* Ba3Al3N5 in P-1: r2SCAN energy separation ΔE to the next valence band 0.06 eV
* orthorhombic Au₅InPd₆ in Immm, no. 71: r2SCAN electron occupation of the 4d subshell per palladium atom 9.4, DOS-weighted average of E − E_F over occupied Pd 4d states -2.21 eV, electron occupation of the 5d subshell per gold atom 9.7, DOS-weighted average of E − E_F over occupied Au 5d states -3.91 eV, electron occupation of the 5s subshell per indium atom 1.1, DOS-weighted average of E − E_F over occupied In 5s states -6.26 eV
* Sr2CoZnN in P4/mmm, (001) surface, ending in half a plane of CoZn over Sr2N: r2SCAN mean of the two principal surface stresses (tension positive) 1.1 N/m
* Rb2CeAs2O6 in P-3m1: r²SCAN shifted to the HSE06 gap zero-frequency electronic refractive index 1.86, high-frequency dielectric constant 3.44, refractive index n (λ = 589 nm) 1.95, long-wavelength refractive-index anisotropy 0.165, Δn(589 nm) 0.211, V-number 9.3